Mg2Zn2CdS2Te3 (Cm) by PBEsol → formation energy per atom -0.68 eV per atom
Ni3VW2O12 (P2/c) by r2SCAN → formation energy per atom -1.93 eV per atom
Mg16S15I (I-43m) by r²SCANh → formation energy per atom -1.56 eV per atom
ScIr3Sn2 (P6/mmm) by r2SCAN → formation energy per atom -0.44 eV per atom